Calculated properties

When MoGeAs [No. 12] is calculated with DFT (r2SCAN), the nearest neighbours (As–As) is 2.44 Å, the nearest neighbours (Mo–As) is 2.54 Å and the nearest neighbours (Mo–Ge) is 2.68 Å.
When chalcopyrite zinc silicon phosphide [No. 122] is calculated with the study of doping limits (r²SCAN, against HSE06's band edges), the p-type doping limit above the valence-band top is -0.07 eV, the n-type doping limit below the conduction-band bottom is -0.06 eV and the higher doping limit is -0.06 eV.